{"compound": "Ni3Si", "space_group": "Pm-3m", "method": "r2SCAN with the coupling to phonons", "Sommerfeld coefficient γ in r2SCAN, with any correction for spin-orbit coupling [mJ/(mol K²)]": 6.24}
{"compound": "rhombohedral HfTiC2", "space_group": "R-3m, #166", "method": "Eliashberg theory (on r2SCAN's linear response, with PBEsol's spin-orbit correction)", "Sommerfeld coefficient γ in r2SCAN, with any correction for spin-orbit coupling [mJ/(mol K²)]": 1.34, "superconducting temperature by anisotropic Eliashberg theory in r2SCAN, with any correction for spin-orbit coupling [K]": 0.0, "electron-phonon coupling λ": 0.21, "superconducting temperature by isotropic Eliashberg theory in r2SCAN, with any correction for spin-orbit coupling [K]": 0.0, "product of λ and the phonons' mean square energy in r2SCAN, with any correction for spin-orbit coupling [meV²]": 582, "logarithmic mean energy of the phonons that couple [meV]": 42.6}
{"compound": "orthorhombic Sr2CuSi3", "space_group": "Fmmm, #69", "method": "r2SCAN with the coupling to phonons", "Sommerfeld coefficient γ in r2SCAN, with any correction for spin-orbit coupling [mJ/(mol K²)]": 1.92}
{"compound": "1T-SiTe2", "space_group": "P-3m1", "method": "Eliashberg theory (on r2SCAN's linear response, with PBEsol's spin-orbit correction)", "remark": "relaxed again to a c axis 6% longer than its try's", "Sommerfeld coefficient γ in r2SCAN, with any correction for spin-orbit coupling [mJ/(mol K²)]": 6.17, "superconducting temperature by anisotropic Eliashberg theory in r2SCAN, with any correction for spin-orbit coupling [K]": 4.3, "electron-phonon coupling λ": 0.79, "superconducting temperature by isotropic Eliashberg theory [K]": 3.9}
{"compound": "hexagonal Mg7Sn", "space_group": "P-6m2, #187", "method": "Eliashberg theory (on r2SCAN's linear response, with PBEsol's spin-orbit correction)", "Sommerfeld coefficient γ in r2SCAN, with any correction for spin-orbit coupling [mJ/(mol K²)]": 11.04, "superconducting temperature by anisotropic Eliashberg theory in r2SCAN, with any correction for spin-orbit coupling [K]": 0.5, "electron-phonon coupling λ in r2SCAN, with any correction for spin-orbit coupling": 0.45, "superconducting temperature by isotropic Eliashberg theory in r2SCAN, with any correction for spin-orbit coupling [K]": 0.5, "London penetration depth without defects in r2SCAN, with any correction for spin-orbit coupling [nm]": 41, "coherence length without defects in r2SCAN, with any correction for spin-orbit coupling [nm]": 1747}
{"compound": "ThRh2In2", "space_group": "Cmc21", "method": "Eliashberg theory (on r2SCAN's linear response, with PBEsol's spin-orbit correction)", "Sommerfeld coefficient γ in r2SCAN, with any correction for spin-orbit coupling [mJ/(mol K²)]": 6.86, "superconducting temperature by anisotropic Eliashberg theory in r2SCAN, with any correction for spin-orbit coupling [K]": 0.0, "electron-phonon coupling λ in r2SCAN, with any correction for spin-orbit coupling": 0.39, "superconducting temperature by isotropic Eliashberg theory in r2SCAN, with any correction for spin-orbit coupling [K]": 0.0, "product of λ and the phonons' mean square energy [meV²]": 53.1, "logarithmic mean energy of the phonons that couple in r2SCAN, with any correction for spin-orbit coupling [meV]": 9.2}
{"compound": "orthorhombic LaRhGa4", "space_group": "Cmcm, #63", "method": "r2SCAN with the coupling to phonons", "Sommerfeld coefficient γ in r2SCAN, with any correction for spin-orbit coupling [mJ/(mol K²)]": 6.04}
{"compound": "orthorhombic Sr2Pt2Cu", "space_group": "Immm, #71", "method": "Eliashberg theory (on r2SCAN's linear response, with PBEsol's spin-orbit correction)", "Sommerfeld coefficient γ in r2SCAN, with any correction for spin-orbit coupling [mJ/(mol K²)]": 4.81, "superconducting temperature by anisotropic Eliashberg theory in r2SCAN, with any correction for spin-orbit coupling [K]": 0.0, "electron-phonon coupling λ": 0.22, "superconducting temperature by isotropic Eliashberg theory [K]": 0.0, "product of λ and the phonons' mean square energy in r2SCAN, with any correction for spin-orbit coupling [meV²]": 28, "logarithmic mean energy of the phonons that couple in r2SCAN, with any correction for spin-orbit coupling [meV]": 10.0}
{"compound": "tetragonal SrCu4Si3", "space_group": "P4/mmm, #123", "system": "spin-orbit: if heavy", "method": "r2SCAN with the coupling to phonons", "Sommerfeld coefficient γ in r2SCAN, with any correction for spin-orbit coupling [mJ/(mol K²)]": 9.92}
{"compound": "cubic V6CoGa", "space_group": "Pm-3, #200", "system": "spin-orbit: if heavy", "method": "r2SCAN with the coupling to phonons", "Sommerfeld coefficient γ in r2SCAN, with any correction for spin-orbit coupling [mJ/(mol K²)]": 53.46}
{"compound": "Sc4BS3", "space_group": "R-3m", "system": "spin-orbit: if heavy", "method": "r2SCAN with the coupling to phonons", "Sommerfeld coefficient γ in r2SCAN, with any correction for spin-orbit coupling [mJ/(mol K²)]": 35.59}
{"compound": "monoclinic Hf2Ti2C3", "space_group": "C2/m, #12", "method": "Eliashberg theory (on r2SCAN's linear response, with PBEsol's spin-orbit correction)", "Sommerfeld coefficient γ in r2SCAN, with any correction for spin-orbit coupling [mJ/(mol K²)]": 7.08, "superconducting temperature by anisotropic Eliashberg theory in r2SCAN, with any correction for spin-orbit coupling [K]": 0.0, "electron-phonon coupling λ": 0.26, "superconducting temperature by isotropic Eliashberg theory [K]": 0.0, "product of λ and the phonons' mean square energy in r2SCAN, with any correction for spin-orbit coupling [meV²]": 635, "logarithmic mean energy of the phonons that couple in r2SCAN, with any correction for spin-orbit coupling [meV]": 36.3}
{"compound": "Ho2Rh6B", "space_group": "Fm-3m", "method": "r2SCAN with the coupling to phonons", "Sommerfeld coefficient γ in r2SCAN, with any correction for spin-orbit coupling [mJ/(mol K²)]": 16.08}
{"compound": "trigonal CaGa2Al2Ti5N10", "space_group": "P3m1, #156", "system": "spin-orbit: if heavy", "method": "r2SCAN with the coupling to phonons", "Sommerfeld coefficient γ in r2SCAN, with any correction for spin-orbit coupling [mJ/(mol K²)]": 24.78}
{"compound": "LaAg10Al2", "space_group": "Fmmm", "method": "r2SCAN with the coupling to phonons", "Sommerfeld coefficient γ in r2SCAN, with any correction for spin-orbit coupling [mJ/(mol K²)]": 16.59}
{"compound": "orthorhombic Sc2NiGaGe5", "space_group": "Amm2, #38", "method": "r2SCAN with the coupling to phonons", "Sommerfeld coefficient γ in r2SCAN, with any correction for spin-orbit coupling [mJ/(mol K²)]": 10.80}